DFT results

Task: estimate the r²SCAN result for YZr3 (Pmmn).
Answer: mean Bader basin volume (Y) 18.4 Å³ and mean Bader basin volume (Zr) 27.7 Å³

Q: What does DD-RSH-CAM give for phosphorus on the silicon site (PSi) in low-barium disilicate?
A: The transition level above valence band (+1/-1) is 7.21 eV and the transition level below conduction band (+1/-1) is 1.94 eV.

Task: estimate the r²SCAN result for the pentavanadium octasulfide(11-1) surface (C2/m) (terminated by S over S and V).
Answer: moment within spheres of topmost atoms (V) 1.19 μB

Q: What does r2SCAN+rVV10 give for Hg3BeTe4 (I-42m) (at 300 K)?
A: The lattice thermal conductivity (a) is 0.69 W/(m K), the lattice thermal conductivity (b) is 0.69 W/(m K) and the lattice thermal conductivity (c) is 0.60 W/(m K).